stannite Cu2CdGeTe4 (001) surface, slab: large | r²SCAN+rVV10 | ΔE_O* (functional used in this run): 1.109 eV | E_ads of OOH (this calculation's functional): 4.17 eV | adsorption energy difference (O minus OOH) calculated with the trial's exchange-correlation functional: -3.06 eV